L12-ordered PdFe3 | DFT (PBE) | net moment per formula unit: 8.50 μB
Mg3B6C8 (space group P21) | r2SCAN meta-GGA | total spin moment: 0.00 μB/formula unit